formula, symmetry, method, SR exact-exchange weight from optimal tuning [%], spatial spread of the Wannier orbital on which the hybrid functional is tuned [Å²]
cubic barium stannate, Pm3̄m, an optimally tuned hybrid (PBE-based), 24.8, 1.61
LiWO3(OH), P-1, an optimally tuned hybrid (PBE-based), 24.7, 1.09
cubic cesium silver bismuth bromide, -, an optimally tuned hybrid (PBE-based), 42.4, 1.90
tetragonal ThLiNSe, P4/nmm, an optimally tuned hybrid (PBE-based), 16.1, 2.36
CsGaSbBr7, Cm, an optimally tuned hybrid (PBE-based), 46.7, 1.66
tetragonal AgBaLiS₂, I4̄m2, an optimally tuned hybrid (PBE-based), 31.5, 2.26
SbAsO4, P21/m, an optimally tuned hybrid (PBE-based), 27.9, 0.98
monoclinic Cd₂BiAs₃Cl₄, Pm, an optimally tuned hybrid (PBE-based), 26.5, 4.82
chalcopyrite magnesium silicon arsenide, -, an optimally tuned hybrid (PBE-based), 28.6, 3.23
monoclinic NaAsTe₂, Cc, an optimally tuned hybrid (PBE-based), 35.7, 3.05
orthorhombic MoNbCsO₆, Ima2, an optimally tuned hybrid (PBE-based), 20.1, 1.27
orthorhombic AlIn₂N₃, Cmc2₁, an optimally tuned hybrid (PBE-based), 19.2, 1.97
RbInS2, I4/mcm, an optimally tuned hybrid (PBE-based), 30.0, 2.15
trigonal bismuth selenobromide (BiSeBr), P3m1, an optimally tuned hybrid (PBE-based), 22.7, 3.78
trigonal MgYLiSb₂, P3m1, an optimally tuned hybrid (PBE-based), 27.8, 4.16
Bi2AuGeSe5, P2/m, an optimally tuned hybrid (PBE-based), 20.9, 4.34
monoclinic ordered Mg₀.₅Cd₀.₅S₂C₂N₂, P2₁, an optimally tuned hybrid (PBE-based), 48.2, 3.04
Cs2MoSe4, Pnma, an optimally tuned hybrid (PBE-based), 26.0, 2.98
double perovskite CaSr₂TeO₆, -, an optimally tuned hybrid (PBE-based), 26.7, 1.44
monoclinic CuLiO₂, C2/m, an optimally tuned hybrid (PBE-based), 18.9, 0.88
anti-Ruddlesden-Popper Ca₄Sb₂O, -, an optimally tuned hybrid (PBE-based), 33.9, 3.69
HgMoO4, C2/c, an optimally tuned hybrid (PBE-based), 20.6, 1.03
tetragonal PbLi₂GeS₄, I4̄2m, an optimally tuned hybrid (PBE-based), 27.0, 3.68
spinel MgLu₂Se₄, -, an optimally tuned hybrid (PBE-based), 37.6, 2.46